cadmium thiogallate (CdGa2S4), r²SCAN-relaxed geometry
functional: G0W0 and the Wannier-Mott model, for the lowest exciton, which may be dark or indirect
remark: with the binding by the Wannier–Mott model
computed optical gap: 3.63 eV
experimental value: band gap = 3.44 eV (defect chalcopyrite, 298 K)